Calculated properties

cuprous sulfide (Cu2S) (space group P2_1) was studied in r2SCAN, where its mean Bader charge (Cu) equals 0.39 e and its mean Bader charge (S) equals -0.78 e.
FrBrCl (space group C2/m) (at 3 GPa) was studied in r2SCAN, where its lattice constant a equals 21.13 Å, its lattice constant b equals 4.602 Å, its lattice constant c equals 4.601 Å, its density equals 5.148 g/cm³, its mean distance to the nearest neighbour equals 2.849 Å and its shortest distance from Cl to its first shell of neighbours equals 2.771 Å.
CuNiPdSb (space group Pmmm) was studied in r2SCAN, where its formation energy equals -0.10 eV per atom.
LaBiO4 (space group C2/c) was studied in r2SCAN, where its bulk modulus equals 122 GPa.